DFT results

Zr3GeO8 (I-42m), at T = 300 K by DFT (r2SCAN) → Λ_median of heat-carrying phonons 10 nm, median group velocity of heat-carrying phonons 3.6 km s⁻¹, median lifetime of heat-carrying phonons 2.7 ps